DFT results

r²SCAN+rVV10 predicts that Fm-3m ZrN(100) on Fm-3m Pd(111) has a work of interfacial separation of 3.32 J m⁻², a shortest interatomic distance across the interface of 2.64 Å and a contact potential difference Φ(film) − Φ(substrate) of -3.09 eV.